First-principles data

Compound & Symmetry & Theory & Formation energy [eV per atom] \\
\hline
PuBi$_2$YO$_8$ & C2/m & r2SCAN meta-GGA & -2.22 \\